Computed values

PET-OMAD-S (machine-learned potential) gives Zn5Se3Te2 (space group No. 160) a volume of 24.6 Å^3/atom.